First-principles data

BaSnS₂ in P2₁/c, No. 14 by SCAN => cell volume V (16 atoms) 471.4 Å³
Mg4ZnCd5Se8Te2 in Cm by SevenNet-l3i5+D3(BJ) (machine-learned potential) => cell volume V 1130 Å³, number of formula units Z 2, volume per atom 28.26 Å³
Ba2PtAu in Amm2 by BEEF-vdW => cell volume V 264.8 Å³, number of atoms in the cell 8, volume per atom 33.11 Å³
chalcopyrite ZGP by PET-OMAD-S+D3(BJ) (machine-learned potential) => cell volume V 306.3 Å³, number of formula units Z 4, volume per atom 19.14 Å³
Ag₂Cu₃ in R-3m, No. 166 by OFR2 => cell volume V (hexagonal axes, Z = 3) 205.8 Å³
Cs2AgMnF6 in I4/mmm by r2SCAN => cell volume V 348.8 Å³, number of atoms in the cell 20
GaAlBi₂ in P-4m2, No. 115 by r2SCAN => cell volume V 128.6 Å³, number of formula units Z 1
NiV₂S₄ in C2/m, No. 12 by PBEsol => cell volume V (14 atoms) 196.5 Å³
CuGaGeS₄ in I-4, No. 82 by r2SCANh => cell volume V 286.2 Å³, number of formula units Z 2, volume per atom 20.44 Å³
Cu3Ir in Pm-3m by PET-MAD-S 1.6 (machine-learned potential) => cell volume V 48.84 Å³, number of atoms in the cell 4
KNaLi2S2 in P4mm by AM05 => cell volume V 120.1 Å³, number of atoms in the cell 6
ZrSi5C3Ge3 in P3m1 by PET-OMAD-S (machine-learned potential) => cell volume V (12 atoms) 193.5 Å³
Y₂Rh₄In₃ in Cmce, No. 64 by r2SCAN => cell volume V (36 atoms) 701.6 Å³, volume per atom 19.49 Å³
CuFeO₃ in R-3, No. 148 by r2SCANh => cell volume V (hexagonal axes) 288.3 Å³, number of atoms in the cell 30
Nb2Fe in I4/mcm by r2SCAN => cell volume V 186.5 Å³, number of atoms in the cell 12
Ir (iridium) by PBE => cell volume V (4 atoms) 57.93 Å³
AlB2N3 in P63mc by MACE-MPA-0 (machine-learned potential) => cell volume V 90.01 Å³, number of formula units Z 2, volume per atom 7.501 Å³
MgTa₂O₆ (magnesium tantalate) in Pnma, No. 62 by HSE06 => cell volume V 426.2 Å³, number of formula units Z 4
NbTi₄Mo in P3m1, No. 156 by r2SCAN => cell volume V (Z = 1) 100.3 Å³
TiMo in Pm-3m, No. 221 by EAM (force field) => cell volume V 32.75 Å³, number of formula units Z 1
Ag₂SiTe₂Se in Cmc2₁, No. 36 by r2SCAN+rVV10 => cell volume V 668.6 Å³, number of atoms in the cell 24
Na4AuBr2Cl in P2/m by LDA => cell volume V 187.1 Å³, number of formula units Z 1
PdTiMoO6 in C2/c by r2SCAN => cell volume V 930.2 Å³, number of formula units Z 8, volume per atom 12.92 Å³
ZnCo₂S₃ in I-4m2, No. 119 by r2SCAN+rVV10 => cell volume V 219.1 Å³, number of formula units Z 2
ε-Ti2N in P42/mnm by SG4 => cell volume V (6 atoms) 72.29 Å³
LaOBr (lanthanum oxybromide) in P4/nmm, No. 129 by MS2 => cell volume V 129.1 Å³, number of atoms in the cell 6
MgGa2Se4 in R-3m by r2SCAN+rVV10 => cell volume V (hexagonal axes, 21 atoms) 504.2 Å³, volume per atom 24.01 Å³
Li₈Ni₂Ge₃ in R-3c, No. 167 by PBE => cell volume V (hexagonal axes, 78 atoms) 1103 Å³
MgZn₃Se₂Te₂ in Cmmm, No. 65 by LDA => cell volume V 329.6 Å³, number of formula units Z 2
GaAsO₃ in R3m, No. 160 by LDA => cell volume V (hexagonal axes) 183.2 Å³, number of atoms in the cell 15, volume per atom 12.21 Å³
Ta₃C in R-3m, No. 166 by PBEsol => cell volume V (hexagonal axes, 12 atoms) 177.7 Å³
Cu₂CaSiTe₄ in I-42m, No. 121 by r2SCAN => cell volume V 472.9 Å³, number of formula units Z 2